Simulation summary

r2SCAN meta-GGA gives triclinic Ag2BaGeSSe3 (space group #1) (uniaxial strain ∥ [100]: -1%) a lowest Γ-point phonon frequency excluding acoustic modes (imaginary reported as negative) of 35.68 cm^-1.

r2SCAN meta-GGA gives orthorhombic Ni3Pd2W (space group #65) an Im ε_inter at ħω = 3 eV of 21 and an Im ε_inter at ħω = 5 eV of 7.0.

DFT-LDA predicts that HgMg2ZnSeTe3 (space group Amm2) (remark: doubtful: it includes the strain energy of another functional's geometry) has an enthalpy of formation of -0.6 eV atom⁻¹.

r²SCAN+rVV10 predicts that trigonal Na6S5Se (space group #157) has a mean atomic volume of 22 Å³/atom.